DFT results

| Compound | Symmetry | Case | Method | Best power factor with holes, as a mean over directions, by a model fitted to full matrix elements [μW/(cm K²)] |
|---|---|---|---|---|
| Cd2AsI | I-42d | carriers: holes | a model fitted to full electron-phonon transport (PBEsol, on bands fitted to HSE06's, with spin-orbit coupling) | 3.5 |